r²SCAN predicts that MnPd₃Au in No. 15 has an E_above_hull of 12 meV per atom, a cohesive energy of 4.12 eV/atom, a DOS at the Fermi level of 0.37 per eV per atom, an unenhanced Sommerfeld coefficient γ of 4.35 mJ/(mol K²), a crystal density of 12.29 g cm⁻³ and an energy of formation including the spin-orbit interaction of -0.329 eV/atom.
r²SCAN gives Ti₅CrFe₄ in No. 123 an E_above_hull of 27 meV per atom, a cohesive energy of 4.71 eV/atom, a DOS at the Fermi level of 0.43 per eV per atom, an unenhanced Sommerfeld coefficient γ of 10.2 mJ/(mol K²) and a crystal density of 6.56 g cm⁻³.
r²SCAN gives Ti₄AgIn in No. 65 an E_above_hull of 6 meV per atom, a cohesive energy of 4.14 eV/atom, a DOS at the Fermi level of 0.58 per eV per atom, an unenhanced Sommerfeld coefficient γ of 8.16 mJ/(mol K²) and a crystal density of 6.45 g cm⁻³.
r²SCAN gives RuRhZnSn in No. 216 an E_above_hull of 2 meV per atom, a cohesive energy of 4.45 eV/atom, a DOS at the Fermi level of 0.28 per eV per atom, an unenhanced Sommerfeld coefficient γ of 2.64 mJ/(mol K²), a crystal density of 10.84 g cm⁻³ and an energy of formation including the spin-orbit interaction of -0.330 eV/atom.
r²SCAN predicts that CuMg₃Sn₂S₈ in No. 44 has a constant-volume heat capacity at 50 K of 69 J/(mol K), a constant-volume heat capacity at 100 K of 176 J/(mol K), a constant-volume heat capacity at 200 K of 283 J/(mol K), a constant-volume heat capacity at 298 K of 316 J/(mol K), a constant-volume heat capacity at 600 K of 340 J/(mol K) and a constant-volume heat capacity at 1000 K of 346 J/(mol K).
r²SCAN gives SiCO₄ in No. 20 a linear CTE α_avg (300 K) of 7.745 ×10⁻⁶ K⁻¹, a Grüneisen coefficient at a temperature of 300 K of 0.661, a Cp at 300 K of 78.24 J/(mol K) and a third-law entropy at 298.15 K of 65.10 J/(mol K).
PBEsol+DMFT gives Ta₅V in No. 123 a Sommerfeld coefficient γ of 24.132 mJ/(mol K²).
r2SCAN+rVV10, harmonic, at constant volume predicts that CdTeSe in No. 198 (element: Te) has a lattice specific heat at 298 K in the harmonic approximation (r2SCAN) of 72.9 J/(mol K).
r²SCAN gives TiNbPt₂ in No. 123 an E_above_hull of 13 meV per atom, a cohesive energy of 6.46 eV/atom, a DOS at the Fermi level of 0.63 per eV per atom, an unenhanced Sommerfeld coefficient γ of 5.92 mJ/(mol K²), a crystal density of 13.99 g cm⁻³ and an energy of formation including the spin-orbit interaction of -0.839 eV/atom.
r²SCAN gives Nb₃RuIr₂ in No. 65 an E_above_hull of 66 meV per atom, a cohesive energy of 7.08 eV/atom, a DOS at the Fermi level of 0.85 per eV per atom, an unenhanced Sommerfeld coefficient γ of 12.06 mJ/(mol K²), a crystal density of 13.36 g cm⁻³ and an energy of formation including the spin-orbit interaction of -0.444 eV/atom.
r2SCAN+rVV10 gives TlZrH₂Cl₈ in No. 12 an E_above_hull of 65 meV per atom, a cohesive energy of 3.28 eV/atom, a DOS at the Fermi level of 0.13 per eV per atom, an unenhanced Sommerfeld coefficient γ of 3.8 mJ/(mol K²), a crystal density of 3.23 g cm⁻³ and an energy of formation including the spin-orbit interaction of -1.307 eV/atom.
r2SCAN+rVV10 gives MgMn3Te4 in P-4m2 a constant-volume heat capacity at 50 K of 84.0 J/(mol K), a constant-volume heat capacity at 100 K of 142.4 J/(mol K), a constant-volume heat capacity at 200 K of 180.8 J/(mol K), a constant-volume heat capacity at 298 K of 190.4 J/(mol K), a constant-volume heat capacity at 600 K of 197.6 J/(mol K) and a constant-volume heat capacity at 1000 K of 198.4 J/(mol K).
r²SCAN gives BaMg₁₀Au₂ in No. 69 an E_above_hull of 79 meV per atom, a cohesive energy of 2.22 eV/atom, a DOS at the Fermi level of 0.52 per eV per atom, an unenhanced Sommerfeld coefficient γ of 16.0 mJ/(mol K²), a crystal density of 4.24 g cm⁻³ and an energy of formation including the spin-orbit interaction of -0.227 eV/atom.
PBEsol+DMFT gives Zr₂MoB₆ in No. 191 a Sommerfeld coefficient γ of 12.348 mJ/(mol K²).
PBEsol+DMFT gives Fe₃W in No. 221 a Sommerfeld coefficient γ of 23.976 mJ/(mol K²).
r2SCAN+U gives K₅NaCe₂(SO₄)₆ in No. 12 a constant-volume heat capacity at 50 K of 167 J/(mol K), a constant-volume heat capacity at 100 K of 357 J/(mol K), a constant-volume heat capacity at 200 K of 536 J/(mol K), a constant-volume heat capacity at 298 K of 650 J/(mol K), a constant-volume heat capacity at 600 K of 825 J/(mol K) and a constant-volume heat capacity at 1000 K of 897 J/(mol K).
r2SCAN, harmonic predicts that ScW₂Re₂C₄ in No. 164 has a band-edge frequency ratio f_upper/f_lower of the first phononic bandgap calculated with r2SCAN (1 if no gap exists) of 1.22, a r2SCAN zero-point vibrational energy of 74.1 meV per atom and a DFT (r2SCAN) vibrational entropy at T = 298 K of 158.4 J/(mol K).
r²SCAN predicts that Y₂Rh₅Sb₃ in No. 36 has an E_above_hull of 82 meV per atom, a cohesive energy of 5.05 eV/atom, a DOS at the Fermi level of 0.62 per eV per atom, an unenhanced Sommerfeld coefficient γ of 14.5 mJ/(mol K²), a crystal density of 9.17 g cm⁻³ and an energy of formation including the spin-orbit interaction of -0.732 eV/atom.
r²SCAN gives Sr2CaPd6Pt3 in R-3m an E_above_hull of 88 meV per atom, a cohesive energy of 4.53 eV/atom, a DOS at the Fermi level of 0.82 per eV per atom, an unenhanced Sommerfeld coefficient γ of 23.2 mJ/(mol K²), a crystal density of 10.48 g cm⁻³ and an energy of formation including the spin-orbit interaction of -0.569 eV/atom.
PBEsol+DMFT predicts that the (0001) surface plane of Pd₃AuSb₈ in No. 148 (t_film = 3.8 Å) has a Sommerfeld coefficient γ of 14.12 mJ/(mol K²).
r²SCAN gives Sr2PtGa10 in I4/mmm an E_above_hull of 0.0 meV per atom, a cohesive energy of 3.42 eV/atom, a DOS at the Fermi level of 0.28 per eV per atom, an unenhanced Sommerfeld coefficient γ of 8.5 mJ/(mol K²), a crystal density of 6.82 g cm⁻³ and an energy of formation including the spin-orbit interaction of -0.522 eV/atom.
r2SCAN+rVV10 gives SrScSb in No. 139 an E_above_hull of 26 meV per atom, a cohesive energy of 3.98 eV/atom, a DOS at the Fermi level of 0.65 per eV per atom, an unenhanced Sommerfeld coefficient γ of 4.62 mJ/(mol K²), a crystal density of 4.69 g cm⁻³ and an energy of formation including the spin-orbit interaction of -0.992 eV/atom.
r²SCAN predicts that TlMnIn4S8 in R3m has an E_above_hull of 71 meV per atom, a cohesive energy of 3.47 eV/atom, a DOS at the Fermi level of 0.17 per eV per atom, an unenhanced Sommerfeld coefficient γ of 5.6 mJ/(mol K²), a crystal density of 4.91 g cm⁻³ and an energy of formation including the spin-orbit interaction of -0.709 eV/atom.
r²SCAN predicts that Sc₈As₃Se₄ in No. 12 has an E_above_hull of 48 meV per atom, a cohesive energy of 5.01 eV/atom, a DOS at the Fermi level of 0.46 per eV per atom, an unenhanced Sommerfeld coefficient γ of 16.4 mJ/(mol K²) and a crystal density of 4.71 g cm⁻³.